strontium cobalt hafnium oxide SrCo2HfO6 [R-3c, rhombohedral] / PBE+U / unit cell volume (hexagonal axes): 881.4 Å³ / number of formula units Z: 6
BaCaCdPAs [Cmc21] / r2SCAN / unit-cell volume (20 atoms): 554.1 Å³